Simulation summary

We ran r²SCAN on orthorhombic perovskite NdRhO3 and found that its CV,m at 50 K is 15.5 J/(mol K), its CV,m at 100 K is 41.5 J/(mol K), its CV,m at 200 K is 79.0 J/(mol K), its CV,m at 298 K is 98.5 J/(mol K), its CV,m at 600 K is 117.0 J/(mol K) and its CV,m at 1000 K is 122.0 J/(mol K).

We ran r²SCAN on BaMg2FeH8 (P-3m1) and found that its phonon entropy at 50 K is 11 J/(mol K), its phonon entropy at 100 K is 40 J/(mol K), its phonon entropy at 200 K is 95 J/(mol K), its phonon entropy at 298 K is 143 J/(mol K), its phonon entropy at 600 K is 270 J/(mol K) and its phonon entropy at 1000 K is 394 J/(mol K).

When Ni2MnS4 (Imma) is calculated with r²SCAN, the E above hull is 16 meV/atom, the E_coh per atom is 4.12 eV/atom, the density of states at the Fermi energy is 0.38 per eV per atom, the bare Sommerfeld coefficient is 6.30 mJ/(mol K²) and the ρ is 4.48 g cm⁻³.

When Zr2RhGe2 (C2/m) is calculated with r²SCAN, the E above hull is 33 meV/atom, the E_coh per atom is 5.84 eV/atom, the density of states at the Fermi energy is 0.42 per eV per atom, the bare Sommerfeld coefficient is 4.95 mJ/(mol K²) and the ρ is 8.07 g cm⁻³.